HSE06 hybrid DFT run on ScCoC2 (space group P4/nmm) finished: unit cell volume = 78.99 Å³, number of formula units Z = 2
r2SCAN+rVV10 run on RbAu3Br4 (space group C2/m) finished: conventional cell volume = 479.8 Å³, number of formula units Z = 2
DFT (PBE) run on Ba2BiNbO6 (space group Amm2) finished: unit-cell volume (Z = 2) = 351.9 Å³
r2SCAN meta-GGA run on LaYMg3 (space group Imma) finished: conventional cell volume (40 atoms) = 1125 Å³
r2SCAN meta-GGA run on LiBO2 (space group R3) finished: cell volume V (hexagonal axes) = 398.9 Å³, number of formula units Z = 9, volume per atom = 11.08 Å³
PET-OMat-S (machine-learned potential) run on Rh2AgGe (space group P4/mmm) finished: unit-cell volume = 60.01 Å³, number of formula units Z = 1, volume per atom = 15.00 Å³
HSE06 hybrid DFT run on SiSn (space group P4322) finished: conventional cell volume (8 atoms) = 214.5 Å³
OFR2 run on Sc2GaS (space group C2/m) finished: volume of the unit cell = 150.4 Å³, number of formula units Z = 2
PET-OMat-S (machine-learned potential) run on Fe4IrPdSi2 (space group P-4m2) finished: cell volume V = 100.1 Å³, number of formula units Z = 1
r2SCAN meta-GGA run on La2TiZnAs2O2 (space group P-4m2) finished: unit cell volume (8 atoms) = 154.7 Å³
DFT (PBE) run on NaS3 (space group C2/c) finished: volume of the unit cell (Z = 8) = 943.0 Å³
r2SCAN meta-GGA run on GeSi64 (space group P-43m) finished: cell volume = 1302 Å³, number of atoms in the cell = 65